Computed values

Mn2Cl2BrI [Cm, monoclinic], 120-degree spiral spin configuration by HSE06 -> net spin moment 0.00 Bohr magnetons per atom
NbMo2Se6 [Cm, monoclinic] by HSEsol -> density of states N(E) averaged over approximately EF ± 0.2 eV 0.305 states/eV per atom
Ca4Al2Si2O11 [C2, monoclinic], electrons by HSE06 + SOC -> maximum power factor divided by relaxation time at 300 K 2.8 ×10¹⁰ W/(m K² s), maximum power factor divided by relaxation time at 600 K 7.8 ×10¹⁰ W/(m K² s), maximum power factor divided by relaxation time at 900 K 15 ×10¹⁰ W/(m K² s)
Ag3Zn4F12 [Im-3, cubic] by r2SCAN -> mean atomic volume 12.9 Å^3/atom
Pt5NiZn4 [P4/mmm, tetragonal] by PBEsol+DMFT -> largest long-lived d-shell local moment in the paramagnetic state 0.474 μ_B, largest instantaneous d-electron local moment 1.044 μ_B, mass enhancement factor 1.673
NaY(SO4)2 [P21/m, monoclinic] by r2SCAN -> highest phonon frequency ω_max 1312 cm^-1, highest LO phonon frequency at Γ 1312 cm^-1, phonon band centre 485 cm^-1, first-moment Debye temperature 931 K, widest phononic band gap 301 cm^-1, vibrational zero-point energy 90.2 meV per atom
LaMnPN [P4/nmm, tetragonal] by r2SCAN -> net spin moment 0.47 Bohr magnetons per atom
ScSbO4 [Cmmm, orthorhombic] by r2SCAN, Reuss's bound at 300 K -> bulk modulus (Reuss bound) at 300 K calculated with r²SCAN 179.5 GPa